Calculated properties

According to r²SCAN+SOC, electrons in SrBAsO5 [P3121] has a (PF/τ)_max (300 K) of 3.0 ×10¹⁰ W/(m K² s), a (PF/τ)_max (600 K) of 8.1 ×10¹⁰ W/(m K² s) and a (PF/τ)_max (900 K) of 14 ×10¹⁰ W/(m K² s).

At the r²SCAN+rVV10 level, La3SbS2 [Immm, No. 71] shows a shear elastic modulus of 39.3 GPa, an E-modulus of 100 GPa, a Poisson's ratio ν of 0.27, a calculated density of 5.87 g/cm³, a bulk modulus of 73.3 GPa and a universal anisotropy index A^U of 2.0.